* LiPtSc [F-43m, #216]: r²SCAN unit-cell volume (Z = 4) 235.8 Å³, volume per atom 19.65 Å³